Simulation summary

BaY2Be2As4 (R-3m), (10-17) surface plane | r²SCAN+rVV10 | VBM depth below vacuum: 3.76 eV
SnPb2CGe2 (I-4m2), +3.6% shear strain between [001] and [110] | hybrid DFT (HSE06) | min. optical phonon freq. at Γ (imag. as negative): 40.67 1/cm